Simulation summary

Ag2SnTe2S (space group No. 36) was studied in r2SCAN+rVV10, where its hole mass (along a) equals 0.87 m_e, its hole mass (along c) equals 1.1 m_e and its hole mass (along b) equals 1.4 m_e.
Within DFT-r2SCAN, MgGa4S7 (space group No. 31) is found to have a hole mass (along c) of 0.58 m_e, a hole mass (along a) of 6.7 m_e and a hole mass (along b) of 49 m_e.
Within r2SCAN+rVV10, C17H18O4 (space group No. 9) is found to have a hole mass (along b) of 3.0 m_e, a hole mass (at 2° from c) of 4.5 m_e and a hole mass (at 2° from the normal to the bc plane) of 34 m_e.
Sr2Ag2TeSF2 (space group No. 99) was studied in DFT-r2SCAN, where its hole mass (in the ab plane) equals 0.51 m_e.
Within DFT-r2SCAN, CsRb2Au3 (space group No. 123) is found to have a hole mass (in the ab plane) of 0.21 m_e and a hole mass (along c) of 0.20 m_e.
LiErIn2Cl6 (space group No. 14) was studied in r2SCAN+rVV10, where its hole mass (normal to the ab plane) equals 0.88 m_e, its hole mass (along a) equals 3.2 m_e and its hole mass (along b) equals 5.1 m_e.
C8H9NO3 (space group P-1) was studied in r2SCAN+rVV10, where its hole mass (at 17° from [10−1]) equals 3.0 m_e, its hole mass (at 23° from [101]) equals 10 m_e and its hole mass (at 6° from the normal to the ac plane) equals 40 m_e.
Within r2SCAN+rVV10, Cs3Pm2TmTe6 (space group C2/m) is found to have a hole mass (along a) of 0.39 m_e, a hole mass (along b) of 0.39 m_e and a hole mass (normal to the ab plane) of 2.6 m_e.
InBr2Cl (space group No. 5) was studied in r2SCAN+rVV10, where its hole mass (along [101]) equals 0.72 m_e, its hole mass (along b) equals 3.2 m_e and its hole mass (along [10−1]) equals 8.0 m_e.
Within r2SCAN+rVV10, KPbDyBr6 (space group No. 163) is found to have a hole mass (in the ab plane) of 5.5 m_e and a hole mass (along c) of 6.8 m_e.
Within r2SCAN+rVV10, Tl3LaY2Se6 (space group No. 12) is found to have a hole mass (normal to the ab plane) of 0.19 m_e, a hole mass (along b) of 0.46 m_e and a hole mass (along a) of 0.46 m_e.
Within r2SCAN+U+rVV10, HgVSbCl6 (space group No. 149) is found to have a hole mass (in the ab plane) of 5.2 m_e and a hole mass (along c) of 2.0 m_e.
PbCd(SeO3)2 (space group No. 148) was studied in DFT-r2SCAN, where its hole mass (in the ab plane) equals 4.7 m_e and its hole mass (along c) equals 5.2 m_e.
K2Mo2O5(C2O4)2·2H2O (space group No. 14) was studied in r2SCAN+U+rVV10, where its hole mass (along b) equals 12 m_e and its hole mass (at 8° from the normal to the bc plane) equals 19 m_e.
(HCl)2(SeCl4) (space group C2/c) was studied in r2SCAN+rVV10, where its hole mass (at 3° from c) equals 2.8 m_e, its hole mass (at 3° from the normal to the bc plane) equals 4.0 m_e and its hole mass (along b) equals 5.1 m_e.
MgCd3Te4 (space group Amm2) was studied in r2SCAN+rVV10, where its hole mass (along a) equals 0.54 m_e, its hole mass (along c) equals 0.67 m_e and its hole mass (along b) equals 0.86 m_e.
Within r2SCAN+U, CrSnF5 (space group No. 71) is found to have a hole mass (along c) of 0.74 m_e, a hole mass (along a) of 1.2 m_e and a hole mass (along b) of 6.4 m_e.
Sr7Br2Cl12 (space group No. 174) was studied in r2SCAN+rVV10, where its hole mass (in the ab plane) equals 9.8 m_e and its hole mass (along c) equals 4.9 m_e.
C17H20AlNS (space group No. 2) was studied in r2SCAN+rVV10, where its hole mass (at 18° from [1−1−1]) equals 5.5 m_e, its hole mass (at 16° from [1−11]) equals 22 m_e and its hole mass (at 13° from [110]) equals 35 m_e.
Within DFT-r2SCAN, Ba5TiN4F2 (space group No. 38) is found to have a hole mass (along b) of 0.88 m_e, a hole mass (along c) of 1.1 m_e and a hole mass (along a) of 4.3 m_e.
Within r2SCAN+U, MnGa2O4 (space group No. 74) is found to have a hole mass (along b) of 1.2 m_e and a hole mass (along a) of 1.9 m_e.
C24H30N4NiO2 (space group No. 2) was studied in r2SCAN+rVV10, where its hole mass (at 17° from a) equals 12 m_e and its hole mass (at 19° from the normal to the ac plane) equals 39 m_e.
Within r2SCAN+rVV10, HgCdSe2 (space group No. 31) is found to have a hole mass (along a) of 0.44 m_e, a hole mass (along c) of 0.74 m_e and a hole mass (along b) of 1.2 m_e.
LaAg2MnCl8 (space group No. 2) was studied in r2SCAN+U+rVV10, where its hole mass (at 23° from the normal to the bc plane) equals 1.9 m_e, its hole mass (at 8° from [10−1]) equals 4.0 m_e and its hole mass (at 15° from b) equals 8.2 m_e.
Within r2SCAN+rVV10, C10H11Cl5N2Re (space group No. 11) is found to have a hole mass (along b) of 6.1 m_e.
Within r2SCAN+rVV10, Lu6IrBr10 (space group No. 2) is found to have a hole mass (at 4° from [01−1]) of 0.99 m_e, a hole mass (at 12° from [1−1−1]) of 1.8 m_e and a hole mass (at 15° from the normal to the bc plane) of 4.0 m_e.
C18H20CoN4O6 (space group No. 2) was studied in r2SCAN+rVV10, where its hole mass (at 3° from [101]) equals 24 m_e.